Simulation summary

- Sb2SiTe4 [R-3m], electrons: HSE06 + spin-orbit coupling highest power factor over relaxation time (300 K) 34 ×10¹⁰ W/(m K² s), highest power factor over relaxation time (600 K) 88 ×10¹⁰ W/(m K² s)
- Ga₂TaSbO₈ [#65], electrons as charge carriers: r²SCAN + spin-orbit coupling highest power factor over relaxation time (300 K) 8.1 ×10¹⁰ W/(m K² s), highest power factor over relaxation time (600 K) 25 ×10¹⁰ W/(m K² s), highest power factor over relaxation time (900 K) 42 ×10¹⁰ W/(m K² s)
- ScInS₃ [#36], p-type transport: HSE06 + spin-orbit coupling highest power factor over relaxation time (300 K) 4.5 ×10¹⁰ W/(m K² s), highest power factor over relaxation time (600 K) 11 ×10¹⁰ W/(m K² s), highest power factor over relaxation time (900 K) 22 ×10¹⁰ W/(m K² s)
- Sr₆TeSe₃S₂ [#12], p-type transport: HSE06 + spin-orbit coupling highest power factor over relaxation time (300 K) 4.1 ×10¹⁰ W/(m K² s), highest power factor over relaxation time (600 K) 10 ×10¹⁰ W/(m K² s), highest power factor over relaxation time (900 K) 16 ×10¹⁰ W/(m K² s)
- In2O(AsO4) [P-1], electrons: r²SCAN + spin-orbit coupling highest power factor over relaxation time (300 K) 6.2 ×10¹⁰ W/(m K² s), highest power factor over relaxation time (600 K) 16 ×10¹⁰ W/(m K² s), highest power factor over relaxation time (900 K) 25 ×10¹⁰ W/(m K² s)
- CaAgSeF [#129], p-type transport: HSE06 + spin-orbit coupling highest power factor over relaxation time (300 K) 16 ×10¹⁰ W/(m K² s), highest power factor over relaxation time (600 K) 42 ×10¹⁰ W/(m K² s), highest power factor over relaxation time (900 K) 62 ×10¹⁰ W/(m K² s)
- Li₃VO₄·6H₂O [#146], electrons as charge carriers: r²SCAN + spin-orbit coupling (remark: The electrons are so heavy that they may hop rather than move in bands, which the calculation assumes) highest power factor over relaxation time (300 K) 5.6 ×10¹⁰ W/(m K² s), highest power factor over relaxation time (600 K) 3.5 ×10¹⁰ W/(m K² s), highest power factor over relaxation time (900 K) 2.5 ×10¹⁰ W/(m K² s)
- hexagonal CaH₂, p-type transport: HSE06 + spin-orbit coupling highest power factor over relaxation time (300 K) 4.6 ×10¹⁰ W/(m K² s), highest power factor over relaxation time (600 K) 11 ×10¹⁰ W/(m K² s), highest power factor over relaxation time (900 K) 19 ×10¹⁰ W/(m K² s)
- Zr₂NiRuBi₂ [#122], electrons as charge carriers: HSE06 + spin-orbit coupling highest power factor over relaxation time (300 K) 6.2 ×10¹⁰ W/(m K² s), highest power factor over relaxation time (600 K) 17 ×10¹⁰ W/(m K² s), highest power factor over relaxation time (900 K) 30 ×10¹⁰ W/(m K² s)
- K₂AlF₅ [#123], electrons as charge carriers: r²SCAN + spin-orbit coupling highest power factor over relaxation time (300 K) 3.4 ×10¹⁰ W/(m K² s), highest power factor over relaxation time (600 K) 9.3 ×10¹⁰ W/(m K² s), highest power factor over relaxation time (900 K) 17 ×10¹⁰ W/(m K² s)
- LaSF [#129], electrons as charge carriers: HSE06 + spin-orbit coupling highest power factor over relaxation time (300 K) 3.2 ×10¹⁰ W/(m K² s), highest power factor over relaxation time (600 K) 8.8 ×10¹⁰ W/(m K² s), highest power factor over relaxation time (900 K) 16 ×10¹⁰ W/(m K² s)
- Cs3OCl [Pnma], holes: HSE06 + spin-orbit coupling (remark: The holes are so heavy that they may hop rather than move in bands, which the calculation assumes) highest power factor over relaxation time (300 K) 9.5 ×10¹⁰ W/(m K² s), highest power factor over relaxation time (600 K) 11 ×10¹⁰ W/(m K² s), highest power factor over relaxation time (900 K) 12 ×10¹⁰ W/(m K² s)
- Zn₂GeF₆ [#162], p-type transport: r²SCAN + spin-orbit coupling highest power factor over relaxation time (300 K) 8.8 ×10¹⁰ W/(m K² s), highest power factor over relaxation time (600 K) 26 ×10¹⁰ W/(m K² s), highest power factor over relaxation time (900 K) 42 ×10¹⁰ W/(m K² s)
- MgCuAs [#129], p-type transport: r²SCAN + spin-orbit coupling (remark: The undoped crystal's own electrons and holes change the coefficient by 10 μV/K or more up to 10¹⁹ per cm³ at 300 K, up to 10²⁰ at 600 K and up to 10²⁰ at 900 K, and the second set's often at heavier doping and lower temperature too. Those values hang on the gap, and on giving electrons and holes the same relaxation time. r2SCAN usually makes a gap too narrow. HSE06 gives these bands a gap of 0.16 eV) highest power factor over relaxation time (300 K) 12 ×10¹⁰ W/(m K² s), highest power factor over relaxation time (600 K) 30 ×10¹⁰ W/(m K² s), highest power factor over relaxation time (900 K) 46 ×10¹⁰ W/(m K² s)
- Ba3SnO [Imma], electrons: HSE06 + spin-orbit coupling highest power factor over relaxation time (300 K) 6.2 ×10¹⁰ W/(m K² s), highest power factor over relaxation time (600 K) 19 ×10¹⁰ W/(m K² s), highest power factor over relaxation time (900 K) 38 ×10¹⁰ W/(m K² s)
- MgGa2SiAs4 [I-42m], holes: r²SCAN + spin-orbit coupling highest power factor over relaxation time (with a coefficient of at least 100 microvolt per K, 300 K) 8.7 ×10¹⁰ W/(m K² s), highest power factor over relaxation time (with a coefficient of at least 100 microvolt per K, 600 K) 35 ×10¹⁰ W/(m K² s)